Computed values

According to r²SCAN+rVV10, TlAu2Rb3Sb2 [No. 6] has an EFG tensor eigenvalue Vzz for Tl of -8.00 ×10²¹ V/m² and a quadrupole asymmetry parameter for thallium of 0.85. According to r²SCAN+rVV10, Ba2InO3I [P4/nmm] has an EFG tensor eigenvalue Vzz for In of 3.22 ×10²¹ V/m², a quadrupole asymmetry parameter for indium of 0.00, a size of the In NMR quadrupolar coupling CQ of 60.2 MHz, a highest nuclear quadrupole resonance frequency of indium of 10.0 MHz, an EFG tensor eigenvalue Vzz for I of 9.80 ×10²¹ V/m² and a quadrupole asymmetry parameter for iodine of 0.00. At the r²SCAN+U level, V2ZrMnO6 [No. 1] shows an EFG tensor eigenvalue Vzz for Mn of 3.76 ×10²¹ V/m², a quadrupole asymmetry parameter for manganese of 0.10, a size of the Mn NMR quadrupolar coupling CQ of 30.0 MHz, a highest nuclear quadrupole resonance frequency of manganese of 8.99 MHz, an EFG tensor eigenvalue Vzz for Zr of 9.41 ×10²¹ V/m² and a quadrupole asymmetry parameter for zirconium of 0.11. At the r²SCAN level, Al3Ga2Mg2 [No. 12] shows an EFG tensor eigenvalue Vzz for Mg of -0.84 ×10²¹ V/m², a quadrupole asymmetry parameter for magnesium of 0.26, a size of the Mg NMR quadrupolar coupling CQ of 4.03 MHz, a highest nuclear quadrupole resonance frequency of magnesium of 1.19 MHz, an EFG tensor eigenvalue Vzz for Ga of 2.38 ×10²¹ V/m² and a quadrupole asymmetry parameter for gallium of 0.64. At the r²SCAN level, CuMg2Ba [No. 63] shows an EFG tensor eigenvalue Vzz for Ba of 4.18 ×10²¹ V/m², a quadrupole asymmetry parameter for barium of 0.40, a size of the Ba NMR quadrupolar coupling CQ of 23.8 MHz, a highest nuclear quadrupole resonance frequency of barium of 12.2 MHz, an EFG tensor eigenvalue Vzz for Mg of 1.11 ×10²¹ V/m² and a quadrupole asymmetry parameter for magnesium of 0.56. At the r²SCAN level, Ni4Fe5 [No. 139] shows an EFG tensor eigenvalue Vzz for Ni of 0.65 ×10²¹ V/m², a quadrupole asymmetry parameter for nickel of 0.17, a size of the Ni NMR quadrupolar coupling CQ of 2.55 MHz and a highest nuclear quadrupole resonance frequency of nickel of 1.28 MHz. At the r²SCAN level, ZnMg2Y3 [No. 123] shows an EFG tensor eigenvalue Vzz for Mg of 0.01 ×10²¹ V/m², an EFG tensor eigenvalue Vzz for Zn of -0.58 ×10²¹ V/m², a quadrupole asymmetry parameter for zinc of 0.00, a size of the Zn NMR quadrupolar coupling CQ of 1.72 MHz and a highest nuclear quadrupole resonance frequency of zinc of 0.517 MHz. According to r²SCAN, Rb2SbO6H5 [No. 2] has an EFG tensor eigenvalue Vzz for Sb of -14.0 ×10²¹ V/m², a quadrupole asymmetry parameter for antimony of 0.22, a size of the Sb NMR quadrupolar coupling CQ of 184 MHz and a highest nuclear quadrupole resonance frequency of antimony of 54.6 MHz. At the r²SCAN level, IrPtIn2 [P4/mmm] shows an EFG tensor eigenvalue Vzz for In of -3.44 ×10²¹ V/m², a quadrupole asymmetry parameter for indium of 0.00, a size of the In NMR quadrupolar coupling CQ of 64.2 MHz and a highest nuclear quadrupole resonance frequency of indium of 10.7 MHz. According to r²SCAN, AlDy2Ge2 [No. 127] has an EFG tensor eigenvalue Vzz for Al of -1.28 ×10²¹ V/m², a quadrupole asymmetry parameter for aluminum of 0.00, a size of the Al NMR quadrupolar coupling CQ of 4.53 MHz, a highest nuclear quadrupole resonance frequency of aluminum of 1.36 MHz, an EFG tensor eigenvalue Vzz for Ge of -10.7 ×10²¹ V/m² and a quadrupole asymmetry parameter for germanium of 0.42. At the r²SCAN level, Zn3Ni2Ca4 [No. 12] shows an EFG tensor eigenvalue Vzz for Ni of 3.09 ×10²¹ V/m², a quadrupole asymmetry parameter for nickel of 0.92, a size of the Ni NMR quadrupolar coupling CQ of 12.1 MHz and a highest nuclear quadrupole resonance frequency of nickel of 6.86 MHz. According to r²SCAN, RhPTe [No. 198] has an EFG tensor eigenvalue Vzz for Rh of -4.23 ×10²¹ V/m², a quadrupole asymmetry parameter for rhodium of 0.00, an EFG tensor eigenvalue Vzz for P of 7.37 ×10²¹ V/m², a quadrupole asymmetry parameter for phosphorus of 0.00, an EFG tensor eigenvalue Vzz for Te of 22.8 ×10²¹ V/m² and a quadrupole asymmetry parameter for tellurium of 0.00.